Simulation summary

We ran HSE06 on Sc on Hf's site in HfO2 (space group Pca21) (remark: the host may rearrange around Sc_Hf(+1)) and found that its trap level E_t − E_v (+/0) is 0.51 eV and its trap depth E_c − E_t (+/0) is 5.58 eV.
We ran r²SCAN with HSE06 band edges on an oxygen vacancy in 9R perovskite barium metasilicate (Wyckoff position 18h (0.14, 0.86, 0.56)) (remark: further charges may be stable) and found that its trap level E_t − E_v (2+/+) is 3.66 eV, its trap depth E_c − E_t (2+/+) is 1.65 eV, its trap level E_t − E_v (+/0) is 3.74 eV and its trap depth E_c − E_t (+/0) is 1.57 eV.
When an oxygen vacancy in ordered Hf0.5Zr0.5O2 (space group #115) (Wyckoff position 2g (0, 0.5, 0.2)) is calculated with DD-RSH-CAM (remark: further charges may be stable), the trap level E_t − E_v (2+/0) is 5.22 eV and the trap depth E_c − E_t (2+/0) is 1.72 eV.
We ran r²SCAN with HSE06 band edges on a magnesium vacancy in Ba2MgB2O6 (space group #166) and found that its trap level E_t − E_v (-/2-) is 1.39 eV and its trap depth E_c − E_t (-/2-) is 5.21 eV.
We ran r²SCAN with HSE06 band edges on an oxygen vacancy in lanthanum hafnium oxide pyrochlore (Wyckoff site 48f, x = 0.42, y = 0.12, z = 0.12) (remark: further charges may be stable) and found that its trap level E_t − E_v (2+/+) is 3.69 eV, its trap depth E_c − E_t (2+/+) is 2.29 eV, its trap level E_t − E_v (+/0) is 4.41 eV and its trap depth E_c − E_t (+/0) is 1.58 eV.
When F on O's site in Pb6B10O21 (space group P-1) (site 2i at 0.45 0.78 0.47) is calculated with HSE06, the trap level E_t − E_v (+/0) is 3.69 eV, the trap depth E_c − E_t (+/0) is 0.67 eV, the trap level E_t − E_v (0/-) is 3.72 eV and the trap depth E_c − E_t (0/-) is 0.64 eV.
When a tungsten vacancy in ordered W0.5Mo0.5S2 (space group #164) is calculated with r²SCAN+rVV10 with HSE06 band edges, the trap level E_t − E_v (0/-) is 0.40 eV, the trap depth E_c − E_t (0/-) is 0.95 eV, the trap level E_t − E_v (-/2-) is 0.70 eV and the trap depth E_c − E_t (-/2-) is 0.65 eV.
We ran PBE0 on Al on Ge's site next to Ga on Ge's site in rutile GeO2 (space group P42/mnm) (remark: the host may rearrange around Al_Ge–Ga_Ge(+1)) and found that its trap level E_t − E_v (+/0) is 0.41 eV.
When a hydrogen interstitial in CuScHfS4 (copper scandium hafnium sulfide) (space group #74) is calculated with r²SCAN with HSE06 band edges, the trap level E_t − E_v (+/0) is 0.89 eV and the trap depth E_c − E_t (+/0) is 0.01 eV.
When zinc on the zirconium site in Bi2ZnZrO6 (bismuth zinc zirconium oxide) (space group #146) is calculated with r²SCAN with HSE06 band edges (remark: further charges may be stable), the trap level E_t − E_v (2+/2-) is 1.05 eV and the trap depth E_c − E_t (2+/2-) is 3.21 eV.
We ran r²SCAN with HSE06 band edges on substitutional dysprosium on the hafnium site in ordered Hf0.875Ti0.125O2 (space group #1) (Wyck. 1a, frac. coords. 0.97 0.99 0.49) (remark: 4f levels left out) and found that its trap level E_t − E_v (0/-) is 0.85 eV and its trap depth E_c − E_t (0/-) is 3.90 eV.
We ran PBE0 on a vacancy of N next to interstitial H in h-BN (space group P63/mmc) and found that its trap level E_t − E_v (2+/0) is 1.72 eV and its trap level E_t − E_v (0/-) is 5.31 eV.
When lanthanum on the thulium site in LaTmO3 (lanthanum thulium oxide) (space group #62) is calculated with r²SCAN with HSE06 band edges (remark: further charges may be stable; 4f levels left out), the trap level E_t − E_v (3-/4-) is 5.82 eV and the trap depth E_c − E_t (3-/4-) is 0.63 eV.
When substitutional bromine on the sulfur site in barium hexathiohypodiphosphate (space group #14) (reduced coordinates (0.31, 0.53, 0.25), position 4e) is calculated with r²SCAN+rVV10 with HSE06 band edges, the trap level E_t − E_v (+/0) is 2.13 eV, the trap depth E_c − E_t (+/0) is 2.17 eV, the trap level E_t − E_v (0/-) is 2.22 eV and the trap depth E_c − E_t (0/-) is 2.08 eV.
We ran HSE06 on substitutional tin on the bismuth site in bismuth silicon oxide (space group #197) and found that its trap level E_t − E_v (+/-) is 2.01 eV and its trap depth E_c − E_t (+/-) is 1.60 eV.
When a lithium vacancy in trilithium hexafluoroaluminate (space group #33) (Wyck. 4a, frac. coords. 0.13 0.65 0.49) is calculated with HSE06 (remark: further charges may be stable), the trap level E_t − E_v (0/-) is 0.93 eV and the trap depth E_c − E_t (0/-) is 9.77 eV.
We ran r²SCAN with HSE06 band edges on substitutional aluminum on the zinc site in Zn3P2S8 (space group #118) (Wyckoff position 4h (0, 0.5, 0.02)) and found that its trap level E_t − E_v (+/-) is 2.36 eV, its trap depth E_c − E_t (+/-) is 1.10 eV, its trap level E_t − E_v (-/2-) is 3.02 eV and its trap depth E_c − E_t (-/2-) is 0.44 eV.
We ran r²SCAN with HSE06 band edges on substitutional fluorine on the oxygen site in yttrium orthoaluminate (space group #62) (Wyckoff position 8d at (0.21, 0.54, 0.71)) and found that its trap level E_t − E_v (+/0) is 6.50 eV and its trap depth E_c − E_t (+/0) is 0.86 eV.
When a cadmium vacancy in CdBeGe2P4 (space group #82) is calculated with DD-RSH-CAM (remark: further charges may be stable), the trap level E_t − E_v (2+/+) is 0.27 eV, the trap depth E_c − E_t (2+/+) is 1.48 eV, the trap level E_t − E_v (+/0) is 0.56 eV, the trap depth E_c − E_t (+/0) is 1.19 eV, the trap level E_t − E_v (0/2-) is 0.68 eV and the trap depth E_c − E_t (0/2-) is 1.07 eV.
We ran r²SCAN with HSE06 band edges on S on F's site in BaGa(BO3)F2 (space group P63/m) (remark: further charges may be stable) and found that its trap level E_t − E_v (3+/+) is 1.48 eV, its trap depth E_c − E_t (3+/+) is 5.73 eV, its trap level E_t − E_v (+/0) is 2.17 eV, its trap depth E_c − E_t (+/0) is 5.04 eV, its trap level E_t − E_v (0/-) is 3.09 eV and its trap depth E_c − E_t (0/-) is 4.12 eV.
We ran DD-RSH-CAM on Nb on Zr's site in Lu2ZrO5 (space group Cmcm) and found that its trap level E_t − E_v (+/0) is 4.91 eV, its trap depth E_c − E_t (+/0) is 2.45 eV, its trap level E_t − E_v (0/-) is 5.92 eV, its trap depth E_c − E_t (0/-) is 1.44 eV, its trap level E_t − E_v (-/3-) is 7.24 eV and its trap depth E_c − E_t (-/3-) is 0.12 eV.
We ran r²SCAN+rVV10 with HSE06 band edges on a sulfur vacancy in Sr6SeS5 (space group #12) (Wyckoff position 4g (0, 0.33, 0)) (remark: further charges may be stable) and found that its trap level E_t − E_v (2+/+) is 1.57 eV, its trap depth E_c − E_t (2+/+) is 1.78 eV, its trap level E_t − E_v (+/0) is 2.86 eV and its trap depth E_c − E_t (+/0) is 0.50 eV.
We ran HSE06 on substitutional lithium on the beryllium site in wurtzite beryllia (space group #186) and found that its trap level E_t − E_v (+/0) is 0.10 eV, its trap depth E_c − E_t (+/0) is 9.48 eV, its trap level E_t − E_v (0/-) is 0.88 eV and its trap depth E_c − E_t (0/-) is 8.69 eV.
When a native oxygen interstitial in silver indium tungstate (space group #13) is calculated with r²SCAN with HSE06 band edges (remark: further charges may be stable), the trap level E_t − E_v (2+/0) is 0.61 eV, the trap depth E_c − E_t (2+/0) is 2.91 eV, the trap level E_t − E_v (0/2-) is 2.04 eV and the trap depth E_c − E_t (0/2-) is 1.48 eV.
We ran r²SCAN with HSE06 band edges on F vacancy in BaZn(BO3)F (space group P-6) and found that its trap level E_t − E_v (+/-) is 3.96 eV and its trap depth E_c − E_t (+/-) is 1.51 eV.
We ran DD-RSH-CAM on S vacancy in 2H-WS2 (space group P63/mmc) and found that its trap level E_t − E_v (0/-) is 1.19 eV and its trap depth E_c − E_t (0/-) is 0.43 eV.
When substitutional fluorine on the sulfur site in NdCuS2 (neodymium copper sulfide) (space group #14) (reduced coordinates (0.09, 0.73, 0.5), position 4e) is calculated with r²SCAN with HSE06 band edges (remark: 4f levels left out), the trap level E_t − E_v (+/0) is 2.05 eV and the trap depth E_c − E_t (+/0) is 0.02 eV.
When C on Si's site next to interstitial K in alpha-quartz SiO2 (space group P3221) is calculated with PBE0 (remark: the host may rearrange around C_Si–K_i(-1)), the trap level E_t − E_v (0/-) is 6.23 eV.
When interstitial H in CaF2 (space group Fm-3m) is calculated with PBE0, the trap level E_t − E_v (+/-) is 6.43 eV.
When C on O's site in wolframite-type MgWO4 (space group P2/c) (site 4g at 0.28 0.39 0.06) is calculated with r²SCAN with HSE06 band edges (remark: further charges may be stable), the trap level E_t − E_v (4+/2+) is 2.26 eV and the trap depth E_c − E_t (4+/2+) is 2.58 eV.
When a hydrogen interstitial in Sr3W2O9 (strontium tungsten oxide) (space group #15) is calculated with r²SCAN with HSE06 band edges, the trap level E_t − E_v (+/0) is 3.68 eV and the trap depth E_c − E_t (+/0) is 0.62 eV.
We ran HSE06 on substitutional thallium on the lead site in PbUO8Se2 (space group #26) (Wyckoff position 2b at (0.5, 0.44, 0.2)) (remark: further charges may be stable) and found that its trap level E_t − E_v (+/-) is 1.32 eV and its trap depth E_c − E_t (+/-) is 2.22 eV.